{"formula": "sulfur dioxide", "sg": "Aea2, #41", "xc": "r²SCAN+rVV10", "cell volume V (Z = 4) [Å³]": 202.9, "volume per atom [Å³]": 16.91}
{"formula": "Pd6MgIn", "sg": "Cmmm, #65", "xc": "DFT-LDA", "unit cell volume [Å³]": 238.9, "number of atoms in the cell": 16}